Simulation summary

| compound | symmetry | system | theory | remark | result |
|---|---|---|---|---|---|
| orthorhombic Fr₂LiBr₃ | Cmcm, orthorhombic | - | r2SCAN+rVV10 | - | distance to the next valence band 0.00 eV |
| tetragonal Y₂Pt₃GaSn₄ | P4̄m2, tetragonal | - | r2SCAN | - | volume 21.7 Å³/atom |
| tetragonal Cu₂MgSiS₄ | I4̄2m, tetragonal | Li replacing Mg, growth conditions giving the lowest defect formation energy | r2SCAN with HSE06 band edges | - | formation energy with Fermi level in mid gap -0.42 eV |
| interface between Hf₂Ta₂O₉ and 4H-SiC | - | - | r2SCAN with hybrid band edges | a learned potential made the glass | hole barrier 2.208 eV |
| C18H13BrN2O | P-1 | - | r2SCAN+rVV10 | - | mean electron effective mass 6.20 m_e |
| cubic V₆RhSi | Pm3̄, cubic | - | r2SCAN | metallic, and in good metals electrons carry most of the heat | bulk over shear modulus 2.09; longitudinal sound speed 7.18 km/s; transverse sound speed 3.88 km/s; mean sound speed 4.33 km/s; Debye temperature 547 K; minimum lattice thermal conductivity 1.5 W/(m K) |
| tetragonal SmVO₄ | I4₁/a, tetragonal | p-type carriers | HSE06 | - | Seebeck coefficient at 900 K (doping 1e+18 per cm³) 855 μV/K; Seebeck coefficient at 900 K (doping 1e+19 per cm³) 657 μV/K; Seebeck coefficient at 900 K (doping 1e+20 per cm³) 458 μV/K; Seebeck coefficient at 900 K (doping 1e+21 per cm³) 261 μV/K |
| TaPtS2Se2 | P3m1 | neutral Pt-on-Ta antisite, 24-atom cell, from the pure elements | r2SCAN+SOC | doubtful: it includes the strain energy of another functional's geometry | formation energy 2.39 eV |
| Cu2CdSnSeSTe2 | Cm | - | HSE06 | doubtful | computed band gap 0.58 eV |
| CaInIrO6 | P-31c | - | HSE06 | - | computed gap of one spin 0.99 eV |
| tetragonal PdPtCuSn | I4̄m2, tetragonal | - | r2SCAN | - | plasma frequency 6.77 eV; rms Fermi velocity 9.18 ×10⁵ m/s; resistivity times mean free path 10.6 ×10⁻¹⁶ Ω m²; lowest plasma frequency 5.79 eV; highest plasma frequency 8.39 eV; resistivity times mean free path along best axis 7.28 ×10⁻¹⁶ Ω m² |
| tetragonal ordered Hf₀.₈₇₅Zr₀.₁₂₅O₂ | I4̄m2, tetragonal | hafnium 4f7/2 core state | HSE06 | - | binding energy from the valence band top 13.51 eV |